Calculated properties

Formula; Space group; Method; Result; experimental value
Ca2La2CuTi3O12; P4/mmm; r2SCAN+U; "hull distance 62 meV atom⁻¹; volumetric mass density 5.08 g cm⁻³"; -
SbSe2; C2/m; r2SCAN+rVV10; "hull distance 10 meV atom⁻¹; cohesive energy of the solid 2.97 eV atom⁻¹; volumetric mass density 5.46 g cm⁻³; heat of formation with spin-orbit effects included -0.224 eV atom⁻¹"; -
monoclinic Mg₃ZnO₄; Cm, #8; DFT-r2SCAN; "hull distance 82 meV atom⁻¹; cohesive energy of the solid 4.80 eV atom⁻¹; volumetric mass density 3.56 g cm⁻³"; -
monoclinic Ba₄Sb₂O; P2₁/m, #11; r2SCAN+rVV10; "hull distance 63 meV atom⁻¹; cohesive energy of the solid 4.23 eV atom⁻¹; volumetric mass density 5.10 g cm⁻³; heat of formation with spin-orbit effects included -1.753 eV atom⁻¹"; -
trigonal Ba₂PdCrO₆; P3̄m1, #164; DFT-r2SCAN; "hull distance 160 meV atom⁻¹; cohesive energy of the solid 4.99 eV atom⁻¹; volumetric mass density 6.20 g cm⁻³"; -
CsMn4Cl9; I41/a; r2SCAN+U+rVV10; "hull distance 0.0 meV atom⁻¹; volumetric mass density 3.23 g cm⁻³"; density 3.22 g/cm³ (X-ray density)
C13H8Cl2O; C2/c; r2SCAN+rVV10; "hull distance 220 meV atom⁻¹; cohesive energy of the solid 5.27 eV atom⁻¹; volumetric mass density 1.60 g cm⁻³"; -
VAsO4; Pnna; DFT-r2SCAN; "hull distance 45 meV atom⁻¹; cohesive energy of the solid 5.08 eV atom⁻¹; volumetric mass density 4.40 g cm⁻³"; -
orthorhombic KBaAsO₄; Pnma, #62; DFT-r2SCAN; "hull distance 0.0 meV atom⁻¹; cohesive energy of the solid 4.75 eV atom⁻¹; volumetric mass density 4.43 g cm⁻³"; -
tetragonal Cs₃YF₆; I4/mmm, #139; DFT-r2SCAN; "hull distance 82 meV atom⁻¹; cohesive energy of the solid 4.64 eV atom⁻¹; volumetric mass density 3.95 g cm⁻³"; -
tetragonal BiMnPa₂O₈; I4̄, #82; DFT-r2SCAN; "hull distance 113 meV atom⁻¹; cohesive energy of the solid 6.28 eV atom⁻¹; volumetric mass density 8.92 g cm⁻³; heat of formation with spin-orbit effects included -2.838 eV atom⁻¹"; -
K3CdPu2O9; P-3m1; DFT-r2SCAN; "hull distance 36 meV atom⁻¹; cohesive energy of the solid 4.63 eV atom⁻¹; volumetric mass density 6.31 g cm⁻³; heat of formation with spin-orbit effects included -2.328 eV atom⁻¹"; -